Task: estimate the r2SCAN and HSE06 result for tetragonal EuVO4 (space group I41/amd).
Answer: largest ω_LO among the polar modes 1005 cm⁻¹

Q: What does r²SCAN give for trigonal Sm2O2S (space group P-3m1)?
A: The elastic tensor component C11 is 204 GPa, the elastic tensor component C12 is 90.9 GPa, the elastic tensor component C13 is 78.0 GPa, the elastic tensor component C33 is 195 GPa, the elastic tensor component C44 is 75.9 GPa and the elastic tensor component C14 is 1.3 GPa.